{"formula": "Mg₃Ni₄Ga", "sg": "I4/mmm, tetragonal", "xc": "DFT (r2SCAN)", "states at the Fermi level per eV per atom of its element (Ni 3d)": 0.54, "states at the Fermi level per eV per atom of its element (Ga 4s)": 0.046, "states at the Fermi level per eV per atom of its element (Ga 4p)": 0.44}
{"formula": "Ir₂AgZn₉", "sg": "P4/mmm, tetragonal", "xc": "DFT (r2SCAN)", "electrons per atom (filled shells, Ir 5d)": 8.6, "band centre from the Fermi level (filled shells, Ir 5d) [eV]": -2.78, "electrons per atom (filled shells, Ag 4d)": 9.9, "band centre from the Fermi level (filled shells, Ag 4d) [eV]": -5.72, "electrons per atom (filled shells, Zn 3d)": 10, "band centre from the Fermi level (filled shells, Zn 3d) [eV]": -7.87}
{"formula": "SrScH₅", "sg": "C2/c, monoclinic", "xc": "r2SCAN shifted to the HSE06 gap", "refractive index at long wavelengths": 2.04, "electronic permittivity": 4.15, "refractive index at 589 nm": 2.12, "birefringence at long wavelengths": 0.057, "birefringence at 589 nm": 0.069, "Abbe number": 17}
{"formula": "Heusler Ni₂MnSb(100) surface", "sg": "Fm-3m, cubic", "case": "terminated by a half-occupied layer of MnSb over 2 Ni", "xc": "DFT (r2SCAN)", "work function [eV]": 4.23}
{"formula": "Ti₂O₃ (titanium sesquioxide)", "sg": "P-1, triclinic", "xc": "r2SCAN+U", "elastic constant (C44) [GPa]": 76.9, "elastic constant (C55) [GPa]": 92.0, "elastic constant (C66) [GPa]": 88.8, "elastic constant (C14) [GPa]": -5.9, "elastic constant (C15) [GPa]": 12.8, "elastic constant (C16) [GPa]": 12.4}
{"formula": "Cmcm BaZnOS(010) on I4/mmm OsAl2(001)", "xc": "r2SCAN+rVV10 with HSE06 band edges", "valence offset (film less substrate) [eV]": -2.29, "conduction offset (film less substrate) [eV]": 0.05}
{"formula": "Cs₂Pd₃US₆", "sg": "Fmmm, orthorhombic", "xc": "r2SCAN+rVV10", "elastic constant (C44) [GPa]": 20.0, "elastic constant (C55) [GPa]": 9.4, "elastic constant (C66) [GPa]": 16.3}
{"formula": "zinc-blende cadmium telluride", "case": "vacancy–indium defect pair (VTe–InCd)", "xc": "hybrid DFT (HSE06)", "transition level above valence band (+3/+1) [eV]": 0.36, "transition level below conduction band (+3/+1) [eV]": 1.15, "transition level above valence band (+1/-1) [eV]": 1.46, "transition level below conduction band (+1/-1) [eV]": 0.05}